Computed values

With r2SCAN+rVV10, we obtain for PtY2Se2 (R-3m) a conventional cell volume (hexagonal axes, Z = 3) of 414.6 Å³.

With MACE-MPA-0 (machine-learned potential), we obtain for CaTiO2Te (P3m1) a unit cell volume of 83.01 Å³ and a number of formula units Z of 1.

Calculations on AlAg5F8 (C2/m) with r2SCAN yield a unit cell volume of 413.2 Å³, a number of atoms in the cell of 28 and a volume per atom of 14.76 Å³.

Calculations on MnPd4Au7 (P-1) with r2SCAN yield a cell volume of 196.9 Å³, a number of formula units Z of 1 and a volume per atom of 16.41 Å³.

Calculations on Al4Ti2C5 (R-3m) with r2SCAN yield a conventional cell volume (hexagonal axes) of 360.7 Å³, a number of atoms in the cell of 33 and a volume per atom of 10.93 Å³.

With r2SCAN, we obtain for MgAg4 (C2/m) a cell volume (Z = 2) of 175.3 Å³.

Calculations on Ru7La3B2 (R-3m) with r2SCAN yield a cell volume (hexagonal axes, Z = 3) of 587.9 Å³.

With OFR2, we obtain for zinc blende AlAs (F-43m) a unit cell volume of 181.7 Å³ and a number of formula units Z of 4.

With PBEsol, we obtain for Zr3FeAl3Si2 (P-62m) a cell volume (9 atoms) of 145.5 Å³ and a volume per atom of 16.17 Å³.

Calculations on VTaZrO7 (P2_1/m) with r2SCAN+rVV10 yield a volume of the conventional unit cell of 287.8 Å³ and a number of formula units Z of 2.

Calculations on NbSe2 (C2/m) with HSE06+D3(BJ) yield a cell volume V of 119.2 Å³, a number of atoms in the cell of 6 and a volume per atom of 19.87 Å³.

Calculations on Sc2Te2Se (Cc) with HSE06 yield a conventional cell volume (20 atoms) of 564.5 Å³ and a volume per atom of 28.23 Å³.

Calculations on ordered Ru2Ge0.5Si0.5 (P4/mmm) with LDA yield a unit cell volume of 87.84 Å³ and a number of atoms in the cell of 6.

Calculations on Y2ZrO5 (C2/m) with r2SCAN yield a volume of the unit cell of 442.9 Å³, a number of atoms in the cell of 32 and a volume per atom of 13.84 Å³.

Calculations on Fr4PoSe (P4/mmm) with r2SCAN+rVV10 yield a volume of the unit cell (6 atoms) of 344.5 Å³.

Calculations on Ta2Tl4S11 (P-1) with PBEsol yield a unit cell volume of 852.0 Å³ and a number of formula units Z of 2.

With PET-MAD-S 1.6 (machine-learned potential), we obtain for ordered Zr0.5Ti0.5O2 (R-3m) a volume of the conventional unit cell (hexagonal axes) of 181.6 Å³ and a number of atoms in the cell of 18.

With r2SCAN, we obtain for Zn7Au2Pd2 (C2/m) a unit-cell volume (Z = 2) of 341.9 Å³ and a volume per atom of 15.54 Å³.

Calculations on NbHfSr2O6 (P4/mmm) with r2SCAN+rVV10 yield a volume of the conventional unit cell of 134.7 Å³, a number of atoms in the cell of 10 and a volume per atom of 13.47 Å³.

With PBEsol, we obtain for Al3Si (Pm-3m) a unit cell volume (Z = 1) of 62.41 Å³.

With r2SCAN, we obtain for Y2IrSi (Amm2) a unit cell volume of 175.9 Å³ and a number of formula units Z of 2.

Calculations on Mg3SbAs (I2_12_12_1) with r2SCAN+rVV10 yield a unit cell volume (Z = 4) of 527.6 Å³.

With r2SCAN, we obtain for β-Ga2Se3 (Cc) a cell volume V (Z = 4) of 505.0 Å³ and a volume per atom of 25.25 Å³.

Calculations on Pt2PdCo2 (C2/m) with PBEsol yield a volume of the unit cell of 132.5 Å³ and a number of atoms in the cell of 10.